Calculated properties

At the DFT (PBEsol) level, K2AgCoF6 (Fm-3m) shows a volume of the unit cell (Z = 4) of 593.3 Å³.

According to HSE06 hybrid DFT, SrO (strontium oxide) (P6_3/mmc) has a volume of the unit cell of 67.84 Å³, a number of atoms in the cell of 4 and a volume per atom of 16.96 Å³.

According to SevenNet-l3i5 (machine-learned potential), Ce2CuRuSi2 (P-4m2) has a volume of the unit cell of 115.5 Å³, a number of atoms in the cell of 6 and a volume per atom of 19.26 Å³.

At the DFT (PBEsol) level, RbAuSeO2 (C2/c) shows a volume of the unit cell (20 atoms) of 444.5 Å³ and a volume per atom of 22.23 Å³.

According to r2SCAN+rVV10, BaPtI6 (C2/c) has a volume of the unit cell of 1240 Å³, a number of formula units Z of 4 and a volume per atom of 38.75 Å³.

At the r2SCAN+D3(BJ) level, KCuCl2 (P4/mmm) shows a volume of the unit cell (4 atoms) of 91.67 Å³.

At the SevenNet-l3i5 (machine-learned potential) level, Sr2MgB2O6 (C2/m) shows a volume of the unit cell (Z = 2) of 257.9 Å³.

According to r2SCAN meta-GGA, CsLaOs2O7 (P4/mmm) has a volume of the unit cell (Z = 1) of 165.2 Å³.

According to MACE-MPA-0+D3(BJ) (machine-learned potential), Ba2AlBiO6 (Fm-3m) has a volume of the unit cell of 551.7 Å³ and a number of atoms in the cell of 40.

According to r2SCAN+rVV10, Gd4Bi3 (I-43d) has a volume of the unit cell (Z = 4) of 838.6 Å³.

At the DFT-LDA level, MnS (Fm-3m) shows a volume of the unit cell of 110.5 Å³ and a number of formula units Z of 4.

According to DFT (PBEsol), spinel MgGa2O4 (Fd-3m) has a volume of the unit cell of 585.4 Å³, a number of atoms in the cell of 56 and a volume per atom of 10.45 Å³.

According to r2SCAN+U+rVV10, Ba2MnO2(BO3) (Ima2) has a volume of the unit cell (Z = 4) of 483.5 Å³.

According to r2SCANh, BaZr(BO3)2 (R-3) has a volume of the unit cell (hexagonal axes, 30 atoms) of 392.4 Å³.

At the PET-OMat-S (machine-learned potential) level, Pt2GeSi (Pmn2_1) shows a volume of the unit cell of 128.5 Å³ and a number of formula units Z of 2.

According to r2SCAN meta-GGA, ScYSi2O7 (C2) has a volume of the unit cell (Z = 2) of 267.4 Å³.

At the HSE06 hybrid DFT level, KIrO4 (I4_1/amd) shows a volume of the unit cell of 461.8 Å³ and a number of formula units Z of 4.

At the PBEsol, at 300 K with vibrations, on the crystal relaxed again in that level, orthorhombic perovskite calcium zirconate shows a volume of the unit cell (20 atoms) of 257.4 Å³.

At the DFT (PBEsol) level, Rh3NiGa2 (P4/mmm) shows a volume of the unit cell (6 atoms) of 77.99 Å³.

According to DFT (PBEsol), Sc5FeS6 (P-31m) (remark: not the ground state) has a volume of the unit cell of 201.0 Å³ and a number of formula units Z of 1.

At the r2SCAN+rVV10 level, Ni2Zn3Ge (Fd-3m) shows a volume of the unit cell of 1230 Å³ and a number of atoms in the cell of 96.

At the r2SCAN+rVV10 level, Ti4S2Te3Se3 (Pm) shows a volume of the unit cell (12 atoms) of 284.9 Å³.

At the GFN1-xTB (tight binding) level, ordered Sn0.2Si0.8 (R3m) shows a volume of the unit cell (hexagonal axes) of 711.0 Å³, a number of atoms in the cell of 30 and a volume per atom of 23.70 Å³.

At the r2SCAN+rVV10 level, Ba3Hf3Ge2S11 (P-1) shows a volume of the unit cell (38 atoms) of 925.3 Å³ and a volume per atom of 24.35 Å³.